Simulation summary

FeB-type zirconium monosilicide was studied in PET-OMAD-S (machine-learned potential), where its volume of the unit cell (Z = 4) equals 138.3 Å³.
monoclinic S2 Se2 Sn1 Ta1 (P2/m) was studied in PBE+D3(BJ), where its volume of the unit cell (6 atoms) equals 136.9 Å³.
Within r²SCAN, β-gallium mononitride is found to have a volume of the unit cell of 91.59 Å³ and a number of formula units Z of 4.
rhombohedral K2 O8 Pb1 Se2 (R-3m) was studied in HSE06, where its volume of the unit cell (hexagonal axes, Z = 3) equals 611.8 Å³ and its volume per atom equals 15.69 Å³.
Within r²SCAN, triclinic Au2 Bi2 Ce1 Eu1 O12 Sr1 Y1 (P1) is found to have a volume of the unit cell of 294.0 Å³ and a number of formula units Z of 1.
DyMg5CuAg3 (P4mm) was studied in r²SCAN, where its volume of the unit cell (Z = 1) equals 193.4 Å³.
Within r2SCAN+rVV10, orthorhombic tantalum nickel arsenide TaNiAs (Pnma) is found to have a volume of the unit cell of 166.6 Å³ and a number of atoms in the cell of 12.
cubic palladium diselenide was studied in PBEsol, where its volume of the unit cell equals 233.0 Å³ and its number of formula units Z equals 4.
Within GAM, orthorhombic Ba4 Bi2 Ca1 N2 Sr1 (Cmmm) is found to have a volume of the unit cell of 677.3 Å³, a number of atoms in the cell of 20 and a volume per atom of 33.87 Å³.
Within PBEsol, Ba4HfRu3O12 (R-3m) is found to have a volume of the unit cell (hexagonal axes) of 818.1 Å³, a number of atoms in the cell of 60 and a volume per atom of 13.64 Å³.
Within PET-MAD-S 1.6+D3(BJ) (machine-learned potential), orthorhombic As1 B8 N6 P1 (Pmm2) is found to have a volume of the unit cell (Z = 1) of 176.8 Å³ and a volume per atom of 11.05 Å³.
tetragonal H4 K2 O6 Os1 (I4/mmm) was studied in r2SCAN+rVV10, where its volume of the unit cell (Z = 2) equals 268.1 Å³ and its volume per atom equals 10.31 Å³.
Within LDA, orthorhombic Hg3 S2 Te3 Zn2 (Imm2) is found to have a volume of the unit cell of 544.2 Å³ and a number of atoms in the cell of 20.
triclinic As2 Au2 Ge1 Sn1 (P1) was studied in MACE-MPA-0 (machine-learned potential), where its volume of the unit cell equals 148.7 Å³ and its number of formula units Z equals 1.
Within r²SCAN, tetragonal hafnium niobium antimonide HfNb4Sb4 (I4/m) is found to have a volume of the unit cell (Z = 2) of 393.3 Å³.
Within PBE, rhombohedral titanium vanadium germanide TiVGe2 (R-3m) is found to have a volume of the unit cell (hexagonal axes, Z = 3) of 199.5 Å³.
tetragonal intermetallic Zr2Ag (I4/mmm) was studied in EAM (force field) (remark: doubtful: it relaxed to a cell whose proportions differ from the given one's by over 8%), where its volume of the unit cell (6 atoms) equals 128.4 Å³.
Within r²SCAN, ZnB4O7 (Cmcm) is found to have a volume of the unit cell of 363.4 Å³, a number of atoms in the cell of 48 and a volume per atom of 7.570 Å³.
Within PBEsol, tetragonal hafnium nickel platinum germanide Hf2NiPtGe2 (P-4m2) is found to have a volume of the unit cell (Z = 3) of 317.5 Å³.
cubic Cl3 I1 Li4 (Pm-3m) was studied in PBEsol, where its volume of the unit cell equals 152.9 Å³ and its number of formula units Z equals 1.
tetragonal intermetallic La3Zn2Ga (P4/mmm) was studied in r2SCAN+SOC, where its volume of the unit cell (6 atoms) equals 159.5 Å³.
orthorhombic ordered Sn0.5Si0.5O2 (Cmmm) was studied in rigid-ion Morse (force field), where its volume of the unit cell (12 atoms) equals 121.0 Å³.
Within PET-MAD-S 1.6 (machine-learned potential), orthorhombic B1 C2 Ga3 Rh4 Y2 (Amm2) is found to have a volume of the unit cell (Z = 2) of 379.4 Å³.
Within PBEsol, cubic magnesium indium bromide MgInBr3 (Pm-3m) is found to have a volume of the unit cell of 142.5 Å³ and a number of formula units Z of 1.
Within LDA, defect chalcopyrite CdAl2Te4 (I-4) is found to have a volume of the unit cell of 433.6 Å³, a number of formula units Z of 2 and a volume per atom of 30.97 Å³.
Within PBE, monoclinic Br1 Cl3 In4 (Cm) is found to have a volume of the unit cell of 514.0 Å³ and a number of formula units Z of 2.
LaAlS3 (Pm-3m) was studied in revM06, where its volume of the unit cell equals 101.7 Å³ and its number of formula units Z equals 1.
Within MACE-MPA-0 (machine-learned potential), MnSnNSb (P3m1) is found to have a volume of the unit cell (Z = 1) of 84.48 Å³.
cubic Na2WO4 (sodium wolframate) (Fd-3m) was studied in PBEsol, where its volume of the unit cell equals 755.9 Å³ and its number of atoms in the cell equals 56.
Within r²SCAN, orthorhombic intermetallic Y5Mg2Fe2 (Cmce) is found to have a volume of the unit cell (Z = 4) of 951.8 Å³.
Within HSE06+D3, rhombohedral Cu1 S3 Sb1 (R-3) is found to have a volume of the unit cell (hexagonal axes) of 585.3 Å³ and a number of atoms in the cell of 30.
Within r2SCAN+rVV10, NaRu2P2 (I4/mmm) is found to have a volume of the unit cell of 152.8 Å³ and a number of formula units Z of 2.